Computed values

r²SCAN+DMFT at 600 K with a fixed double counting run on TiFeCoSi [F-43m, cubic] finished: resistivity's change with a tenth of the assumed scattering rate = 35 %, paramagnet's electronic thermal conductivity at 600 K by DMFT = 7.0 W/(m K)
r²SCAN+DMFT at 600 K run on Ag2IrO4 [C2/m, monoclinic] finished: resistivity's change with a tenth of the assumed scattering rate = 89 %
r²SCAN+DMFT at 600 K with a fixed double counting run on Fe6Si6H [P3, trigonal], double counting: fixed, bands: r2scan, kelvin: 600 finished: resistivity's change with a tenth of the assumed scattering rate = 31 %, paramagnet's electronic thermal conductivity at 600 K by DMFT = 2.5 W/(m K)